DFT results

Within HSE06, Ca2Pd3Au (R-3m) is found to have a unit cell volume (hexagonal axes) of 353.9 Å³ and a number of formula units Z of 3.
AlNO$_{4}$ (Cm, No. 8) was studied in r2SCAN+rVV10, where its cell volume V (Z = 22) equals 1502 Å³.
Within r2SCAN, InAuLaCa (F-43m, No. 216) is found to have a unit cell volume of 440.9 Å³ and a number of formula units Z of 4.
Within r2SCAN+rVV10, Rb2Rh2Se6U (C2/m, monoclinic) is found to have a cell volume of 593.8 Å³, a number of atoms in the cell of 22 and a volume per atom of 26.99 Å³.
Within PBEsol, ordered Sc$_{0.5}$Al$_{0.5}$N (R-3m, No. 166) is found to have a conventional cell volume (hexagonal axes) of 117.1 Å³ and a number of atoms in the cell of 12.
Ta4AlSn (I422) was studied in LDA, where its conventional cell volume equals 210.3 Å³, its number of atoms in the cell equals 12 and its volume per atom equals 17.52 Å³.
Within optPBE-vdW, Al$_{4}$Rh$_{6}$WMo (I4/mmm, No. 139) is found to have a unit cell volume of 336.5 Å³, a number of formula units Z of 2 and a volume per atom of 14.02 Å³.
Ag$_{3}$Hf$_{5}$ (P4/mmm, No. 123) was studied in BEEF-vdW, where its unit cell volume equals 165.6 Å³ and its number of atoms in the cell equals 8.
Within HSEsol, NiCrP (P-62m, No. 189) is found to have a volume of the unit cell of 105.6 Å³ and a number of formula units Z of 3.
Mg2GaSbN4 (Pmn21) was studied in BEEF-vdW, where its unit-cell volume equals 212.8 Å³ and its number of formula units Z equals 2.
Be$_{5}$B$_{12}$ (P1, No. 1) was studied in r2SCANh, where its volume of the unit cell (Z = 1) equals 126.8 Å³.
Within HSE06, Sn3NbGa2N2 (P3m1) is found to have a cell volume V of 155.3 Å³ and a number of formula units Z of 1.
Within PBEsol, Sn$_{2}$ZnO$_{5}$ (Cmcm, No. 63) is found to have a cell volume V of 421.8 Å³, a number of atoms in the cell of 32 and a volume per atom of 13.18 Å³.
ordered Sn$_{0.5}$Si$_{0.5}$SSe (P-1, No. 2) was studied in r2SCAN+D3(BJ), where its volume of the conventional unit cell equals 135.9 Å³, its number of atoms in the cell equals 6 and its volume per atom equals 22.65 Å³.
CoNiIr2 (P4/mmm) was studied in PBEsol, where its conventional cell volume equals 49.07 Å³, its number of formula units Z equals 1 and its volume per atom equals 12.27 Å³.
Within SCAN+rVV10, Sn$_{5}$C$_{3}$ (I-42m, No. 121) is found to have a unit cell volume of 318.5 Å³ and a number of formula units Z of 2.
Within PBEsol, CoB (Pnma, No. 62) is found to have a cell volume (8 atoms) of 60.14 Å³.
OsFe$_{5}$Ni$_{2}$O$_{12}$ (R32, No. 155) was studied in r2SCAN+U, where its unit cell volume (hexagonal axes, Z = 6) equals 1229 Å³ and its volume per atom equals 10.24 Å³.
Pb$_{4}$Pt (Ccce, No. 68) was studied in PBEsol, where its volume of the conventional unit cell (20 atoms) equals 537.2 Å³.
Li$_{5}$SbO$_{5}$ (C2/m, No. 12) was studied in r2SCAN, where its unit cell volume (Z = 2) equals 212.5 Å³.
MgCd2HgS4 (I-42m) was studied in mBEEF, where its cell volume V (16 atoms) equals 400.4 Å³.
Within r2SCAN, ordered AlTe$_{0.5}$S$_{0.5}$ (P4/mmm, No. 123) is found to have a unit cell volume of 85.79 Å³, a number of atoms in the cell of 4 and a volume per atom of 21.45 Å³.
Within r2SCAN-L, SnMgSb$_{2}$O$_{8}$ (C2/m, No. 12) is found to have a unit cell volume of 323.3 Å³ and a number of atoms in the cell of 24.
R-phase FeBiO$_{3}$ was studied in rVV10, where its conventional cell volume (hexagonal axes, 30 atoms) equals 384.0 Å³ and its volume per atom equals 12.80 Å³.